DFT results

DFT-r2SCAN predicts that orthorhombic Ir3Zr2Si5 in Ibam has a R at λ = 450 nm of 45 %, a R at λ = 550 nm of 48 %, a R at λ = 633 nm of 48 % and a R at λ = 650 nm of 48 %.
r2SCAN+rVV10 gives BaAgSe2 in P4/nmm a R at λ = 450 nm of 19 %, a R at λ = 550 nm of 12 %, a R at λ = 633 nm of 21 % and a R at λ = 650 nm of 26 %.
r2SCAN+rVV10 predicts that PtTe2 in Cmcm has a R at λ = 450 nm of 62 %, a R at λ = 550 nm of 64 %, a R at λ = 633 nm of 65 % and a R at λ = 650 nm of 66 %.
DFT-r2SCAN predicts that monoclinic In5La4Ge2 in P2/m has a R at λ = 450 nm of 49 %, a R at λ = 550 nm of 52 %, a R at λ = 633 nm of 53 % and a R at λ = 650 nm of 54 %.
DFT-r2SCAN predicts that orthorhombic Pt5NiHf2 in Pbam has a R at λ = 450 nm of 58 %, a R at λ = 550 nm of 55 %, a R at λ = 633 nm of 59 % and a R at λ = 650 nm of 59 %.
DFT-r2SCAN predicts that Ta6RhPt5 in Immm has a R at λ = 450 nm of 55 %, a R at λ = 550 nm of 60 %, a R at λ = 633 nm of 60 % and a R at λ = 650 nm of 60 %.
DFT-r2SCAN predicts that tetragonal RhNi4 in I4/mmm has a R at λ = 450 nm of 71 %, a R at λ = 550 nm of 70 %, a R at λ = 633 nm of 73 % and a R at λ = 650 nm of 73 %.
DFT-r2SCAN predicts that cubic Pt6Mn2B in Fm-3m has a R at λ = 450 nm of 56 %, a R at λ = 550 nm of 62 %, a R at λ = 633 nm of 63 % and a R at λ = 650 nm of 63 %.
DFT-r2SCAN predicts that orthorhombic BePa2B10 in Pbam has a R at λ = 450 nm of 45 %, a R at λ = 550 nm of 36 %, a R at λ = 633 nm of 41 % and a R at λ = 650 nm of 43 %.
DFT-r2SCAN gives monoclinic Zn3Pd2Mg2 in C2/m a R at λ = 450 nm of 60 %, a R at λ = 550 nm of 76 %, a R at λ = 633 nm of 81 % and a R at λ = 650 nm of 82 %.
r2SCAN+U predicts that Cu3CdFe4O12 in Im-3 has a R at λ = 450 nm of 30 %, a R at λ = 550 nm of 25 %, a R at λ = 633 nm of 28 % and a R at λ = 650 nm of 29 %.
DFT-r2SCAN predicts that orthorhombic GaCu3Sc2 in Fmmm has a R at λ = 450 nm of 45 %, a R at λ = 550 nm of 51 %, a R at λ = 633 nm of 64 % and a R at λ = 650 nm of 65 %.
DFT-r2SCAN gives trigonal YSr2S3 in P-3m1 a R at λ = 450 nm of 8 %, a R at λ = 550 nm of 3 %, a R at λ = 633 nm of 14 % and a R at λ = 650 nm of 18 %.
DFT-r2SCAN predicts that orthorhombic AlCuPd4 in Cmmm has a R at λ = 450 nm of 53 %, a R at λ = 550 nm of 59 %, a R at λ = 633 nm of 64 % and a R at λ = 650 nm of 64 %.
DFT-r2SCAN gives tetragonal Co3Fe5 in I4/mmm a R at λ = 450 nm of 52 %, a R at λ = 550 nm of 53 %, a R at λ = 633 nm of 55 % and a R at λ = 650 nm of 54 %.
DFT-r2SCAN gives tetragonal Ni2ZrSc2 in P4/mbm a R at λ = 450 nm of 50 %, a R at λ = 550 nm of 50 %, a R at λ = 633 nm of 55 % and a R at λ = 650 nm of 55 %.
DFT-r2SCAN predicts that orthorhombic FeCr5 in Cmmm has a R at λ = 450 nm of 55 %, a R at λ = 550 nm of 57 %, a R at λ = 633 nm of 57 % and a R at λ = 650 nm of 57 %.
DFT-r2SCAN gives orthorhombic Al4AgBa3 in Pmmn a R at λ = 450 nm of 49 %, a R at λ = 550 nm of 49 %, a R at λ = 633 nm of 51 % and a R at λ = 650 nm of 52 %.
DFT-r2SCAN predicts that tetragonal AlMoTiHf in P4mm has a R at λ = 450 nm of 54 %, a R at λ = 550 nm of 55 %, a R at λ = 633 nm of 53 % and a R at λ = 650 nm of 52 %.
r2SCAN+rVV10 gives PaSe5 in Cmcm a R at λ = 450 nm of 35 %, a R at λ = 550 nm of 30 %, a R at λ = 633 nm of 29 % and a R at λ = 650 nm of 29 %.
r2SCAN+rVV10 predicts that rhombohedral Sn3BiTe4 in R-3m has a R at λ = 450 nm of 75 %, a R at λ = 550 nm of 73 %, a R at λ = 633 nm of 78 % and a R at λ = 650 nm of 78 %.
DFT-r2SCAN predicts that tetragonal ZnVZr2N in P4/mmm has a R at λ = 450 nm of 54 %, a R at λ = 550 nm of 53 %, a R at λ = 633 nm of 56 % and a R at λ = 650 nm of 55 %.
DFT-r2SCAN gives NbVW6 in P4/mmm a R at λ = 450 nm of 53 %, a R at λ = 550 nm of 54 %, a R at λ = 633 nm of 58 % and a R at λ = 650 nm of 59 %.
DFT-r2SCAN predicts that orthorhombic Ga2Zn2Cu7 in Imm2 has a R at λ = 450 nm of 52 %, a R at λ = 550 nm of 65 %, a R at λ = 633 nm of 80 % and a R at λ = 650 nm of 82 %.
DFT-r2SCAN predicts that tetragonal Ag4Sr2SbAs3 in P-4m2 has a R at λ = 450 nm of 37 %, a R at λ = 550 nm of 34 %, a R at λ = 633 nm of 34 % and a R at λ = 650 nm of 35 %.
DFT-r2SCAN gives Sr3Ga8Al3 in Immm a R at λ = 450 nm of 66 %, a R at λ = 550 nm of 65 %, a R at λ = 633 nm of 64 % and a R at λ = 650 nm of 63 %.
DFT-r2SCAN gives orthorhombic Zn2Ag2Ba3 in Immm a R at λ = 450 nm of 56 %, a R at λ = 550 nm of 66 %, a R at λ = 633 nm of 65 % and a R at λ = 650 nm of 67 %.
DFT-r2SCAN predicts that tetragonal Au5Y4Ba in P4/mmm has a R at λ = 450 nm of 33 %, a R at λ = 550 nm of 37 %, a R at λ = 633 nm of 50 % and a R at λ = 650 nm of 53 %.
DFT-r2SCAN predicts that orthorhombic AlCo5 in Cmmm has a R at λ = 450 nm of 57 %, a R at λ = 550 nm of 60 %, a R at λ = 633 nm of 62 % and a R at λ = 650 nm of 63 %.
DFT-r2SCAN gives orthorhombic Ag2Pt2La3Ge4 in Immm a R at λ = 450 nm of 43 %, a R at λ = 550 nm of 41 %, a R at λ = 633 nm of 44 % and a R at λ = 650 nm of 44 %.
DFT-r2SCAN predicts that monoclinic Zn2Ca3Ge2 in C2/m has a R at λ = 450 nm of 49 %, a R at λ = 550 nm of 52 %, a R at λ = 633 nm of 50 % and a R at λ = 650 nm of 48 %.
DFT-r2SCAN predicts that tetragonal WV2Nb in P4/mmm has a R at λ = 450 nm of 57 %, a R at λ = 550 nm of 57 %, a R at λ = 633 nm of 56 % and a R at λ = 650 nm of 56 %.